First-principles data

Al2GeTe4 in R-3m / HSE06+D3 / total magnetic moment 0.00 μB/formula unit
TiMn2 in P63/mmc / vdW-DF3-opt2 / total magnetic moment 0.00 μB/formula unit